FeTa2TeS5 (No. 8) | MGGAC (remark: another spin order may be lower) | total magnetic moment per formula unit: 2.30 μB
1T-RhTe2 (P-3m1) | optB86b-vdW | magnetic moment per formula unit: 0.00 μB
NaLaRu2O6 (No. 121) | GGA-PBE (remark: another spin order may be lower) | total spin moment: 3.62 μB/formula unit
NaAg3HfS4 (No. 215) | HSE | magnetic moment: 0.00 μB/formula unit
LiLa2TaO6 (I4/m) | r²SCAN | total magnetic moment: 0.00 μB per formula unit
Mg4Ce2PtNi (No. 6) | mBEEF (remark: another spin order may be lower) | net moment: 2.11 μB/formula unit
GdRu2B2 (No. 70) | r²SCAN | total spin moment: 7.02 μB/formula unit
CdBrCl (No. 160) | r²SCAN+D4 | total magnetic moment per formula unit: 0.00 μB
La2CdGe3 (No. 69) | r²SCAN | net magnetic moment per formula unit: 0.00 μB
Hf6CrSb2 (No. 189) | r²SCAN | net magnetic moment: 2.53 μB/formula unit
Co2CuIn (P4/mmm) | r²SCAN+rVV10 (remark: another spin order may be lower) | total magnetic moment: 3.39 μB/formula unit
Cs2NiO3 (C2/c) | r²SCAN | magnetic moment: 0.00 μB per formula unit
Li3N (lithium nitride) (No. 166) | r²SCAN | total magnetic moment: 0.00 μB/formula unit
BeGa2O4 (No. 11) | r²SCAN | total spin moment: 0.00 μB/formula unit
Cs9Mn5F24 (No. 47) | r²SCAN+U (remark: the magnetic order is undecided) | total spin moment: 4.00 μB per formula unit
Sc2Co5GaB2 (No. 127) | r²SCAN | magnetic moment: 0.00 μB/formula unit